Simulation summary

TaWAl [Fmm2]; MACE-MPA-0 (machine-learned potential); volume: 16.2 Å³ per atom
GaGeSe [R-3m]; r2SCAN+rVV10; volume: 24.1 Å³ per atom
Hg4SSeTe2 [I-42m], +2.4% uniaxial strain along [110]; BEEF-vdW; volume: 34.2 Å³ per atom
SrAu6Ge2 [C2/m]; DFT-r2SCAN; volume: 20.9 Å³ per atom